First-principles data

With r2SCAN+rVV10, we obtain for Sn2SiSSe5 (space group P3m1, #156) a cell volume V of 217.4 Å³ and a number of atoms in the cell of 9.